Simulation summary

With r²SCAN+rVV10, we obtain for Al2V2S5 [R3m] a total spin moment of 0.00 μB/formula unit.
With DFT-HSE06, we obtain for Cs3RbPb2Si2 [P1] a total spin moment of 0.00 μB/formula unit.
With DFT-r2SCAN, we obtain for orthorhombic Y2CoOs3Si4 [No. 21] a net magnetisation of 0.00 μB per formula unit.
With DFT-r2SCAN, we obtain for tetragonal Sc4MgCo3 [No. 123] a magnetic moment per formula unit of 1.16 μB.